Calculated properties

r2SCAN gives hexagonal TbCdGa (P$\bar{6}$2m) a crystallographic density D$_{x}$ of 8.57 g/cm3, an E$_{compound}$ − E$_{competing}$ phases of -33 meV/atom and a total DOS at the Fermi energy of 0.12 per eV per atom.